First-principles data

DFT (PBE) predicts that HfMo5Si4 (space group Amm2) has a cell volume (Z = 2) of 300.4 Å³. N12 gives CdIn5Pd2 (space group Amm2) (remark: doubtful: it relaxed to a cell whose proportions differ from the given one's by over 8%) a cell volume of 331.7 Å³, a number of atoms in the cell of 16 and a volume per atom of 20.73 Å³. PET-MAD-S 1.6 (machine-learned potential) predicts that NWZr (space group P4/nmm) has a unit cell volume (6 atoms) of 84.96 Å³ and a volume per atom of 14.16 Å³. r2SCAN+U gives CuO3Ti (space group P-1) a cell volume of 105.1 Å³, a number of formula units Z of 2 and a volume per atom of 10.51 Å³. DFT (PBEsol) predicts that BaCo5MgP2 (space group P4/mmm) has a cell volume V of 133.6 Å³ and a number of formula units Z of 1. PET-OMAD-S (machine-learned potential) predicts that PtNiSi2 (space group Pmn21) has a cell volume V of 107.5 Å³ and a number of formula units Z of 2. PET-MAD-S 1.6 (machine-learned potential) gives AgBC4P3N (space group R3m) a unit cell volume (hexagonal axes) of 761.7 Å³, a number of formula units Z of 3 and a volume per atom of 25.39 Å³. DFT (PBEsol) gives Ca3O4V (space group P2/c) a cell volume (Z = 2) of 195.6 Å³. Stillinger-Weber (force field) gives Se4TeZn5 (space group I-4m2) a volume of the conventional unit cell (20 atoms) of 479.7 Å³ and a volume per atom of 23.99 Å³. MACE-MPA-0 (machine-learned potential) gives Ge5Si9 (space group R3m) a volume of the unit cell (hexagonal axes) of 897.1 Å³ and a number of formula units Z of 3. PET-MAD-S 1.6 (machine-learned potential) gives Pt5SbSc (space group P4/mmm) a unit cell volume of 122.0 Å³, a number of formula units Z of 1 and a volume per atom of 17.43 Å³. DFT-LDA gives Cu2Pd (space group I4/mmm) a cell volume of 71.88 Å³ and a number of formula units Z of 2. DFT (PBEsol) predicts that BaFeH6Mg (space group F-43m) has a unit-cell volume of 376.3 Å³, a number of formula units Z of 4 and a volume per atom of 10.45 Å³. BEEF-vdW gives F5InSn (space group Immm) a conventional cell volume (14 atoms) of 309.4 Å³. MACE-MPA-0+D3(BJ) (machine-learned potential) predicts that NbOBrI2 (space group C2/m) has a unit-cell volume of 591.7 Å³ and a number of atoms in the cell of 20. SevenNet-l3i5 (machine-learned potential) gives CoGaMoRh5 (space group Pmmm) a unit cell volume (Z = 1) of 111.6 Å³.